Simulation summary

* chromite (FeCr₂O₄): PBEsol formation energy -1.7 eV per atom [experiment: formation enthalpy = -1444.7 kJ/mol (chromite, 298 K)]